delafossite copper(I) ferrite, start: r²SCAN / spin-polarised G₀W₀@r2SCAN (with r2SCAN+U's spin-orbit coupling added) / conduction band edge spin splitting (r2SCAN+G0W0 with SOC): 0.00 eV / r2SCAN+G0W0+SOC separation between the conduction band edge and the lowest unoccupied d state: 0.00 eV